{"formula": "K3MoO7P", "sg": "#12", "xc": "r2SCAN", "S_vib(50 K) [J/(mol K)]": 30, "S_vib(100 K) [J/(mol K)]": 92, "S_vib(200 K) [J/(mol K)]": 202, "S_vib(298 K) [J/(mol K)]": 283, "S_vib(600 K) [J/(mol K)]": 458, "S_vib(1000 K) [J/(mol K)]": 601}
{"formula": "garnet-type Fe2Ge3Mn3O12", "xc": "harmonic phonons (r2SCAN+U, with PBEsol+U's Born charges)", "vibrational entropy at 298 K (r2SCAN+U) [J/(mol K)]": 402, "CV at 298 K (harmonic, r²SCAN+U) [J/(mol K)]": 380, "min ωph(q) over cell-doubling q (r2SCAN+U, < 0 if imaginary) [cm⁻¹]": 45, "ω_upper/ω_lower of the lowest-lying phonon gap (r2SCAN+U, 1 if none)": 1.22, "highest Γ-point phonon frequency without LO-TO splitting (r2SCAN+U) [cm⁻¹]": 835, "r2SCAN+U most negative phonon frequency (0 if no imaginary modes) [cm⁻¹]": 0}
{"formula": "FeGeMn2", "sg": "#216", "xc": "r2SCAN", "E_hull [meV atom⁻¹]": 88, "cohesive energy Ec [eV atom⁻¹]": 3.80, "DOS at the Fermi level [per eV per atom]": 0.59, "bare linear specific-heat coefficient γb [mJ/(mol K²)]": 5.52, "ρ [g cm⁻³]": 7.68}
{"formula": "CoNiSr", "sg": "#74", "xc": "r2SCAN", "E_hull [meV atom⁻¹]": 296, "cohesive energy Ec [eV atom⁻¹]": 3.46, "DOS at the Fermi level [per eV per atom]": 0.55, "bare linear specific-heat coefficient γb [mJ/(mol K²)]": 3.87, "ρ [g cm⁻³]": 6.54}
{"formula": "cobalt(III) bromide (CoBr3)", "sg": "#12", "xc": "r2SCAN+U+rVV10", "E_hull [meV atom⁻¹]": 151, "DOS at the Fermi level [per eV per atom]": 0.84, "bare linear specific-heat coefficient γb [mJ/(mol K²)]": 7.92, "ρ [g cm⁻³]": 4.86}
{"formula": "chalcopyrite As2BeSn", "xc": "PBEsol", "softest optical mode frequency at q = 0 (negative if unstable) [cm⁻¹]": 74.77, "mean coefficient of linear thermal expansion at T = 300 K [ppm/K]": 5.337, "Grüneisen constant γ at 300 K": 0.651, "Cp at 300 K [J/(mol K)]": 87.32, "third-law entropy at 298.15 K [J/(mol K)]": 118.60}
{"formula": "NiAs-type VS", "sg": "P63/mmc", "case": "at 2.5 GPa", "xc": "PBEsol+DMFT", "Sommerfeld parameter γ [mJ/(mol K²)]": 6.222}
{"formula": "Co3Mn", "sg": "#187", "xc": "PBEsol+DMFT", "Sommerfeld parameter γ [mJ/(mol K²)]": 29.760}
{"formula": "HfMg5Pd6", "sg": "#71", "xc": "r2SCAN", "E_hull [meV atom⁻¹]": 0.0, "cohesive energy Ec [eV atom⁻¹]": 4.01, "DOS at the Fermi level [per eV per atom]": 0.42, "bare linear specific-heat coefficient γb [mJ/(mol K²)]": 12.0, "ρ [g cm⁻³]": 7.99, "DFT+SOC formation energy [eV atom⁻¹]": -0.718}
{"formula": "Co3Sn2 with Au on 1 of 12 Co sites", "xc": "r2SCAN", "ΔV/V on formation from the elements [%]": -11.0, "formation energy relative to the pure elements [eV/atom]": 0.0343, "E_hull (compound itself excluded from the hull) [eV/atom]": 0.067}
{"formula": "La6AsS5", "sg": "C2/m", "xc": "r2SCAN+rVV10", "E_hull [meV atom⁻¹]": 1, "cohesive energy Ec [eV atom⁻¹]": 6.02, "DOS at the Fermi level [per eV per atom]": 0.48, "bare linear specific-heat coefficient γb [mJ/(mol K²)]": 13.7, "ρ [g cm⁻³]": 5.70}
{"formula": "Al3Fe4Ta (110) surface", "sg": "#123", "case": "6.2 Å film", "xc": "PBEsol+DMFT", "Sommerfeld parameter γ [mJ/(mol K²)]": 129.44}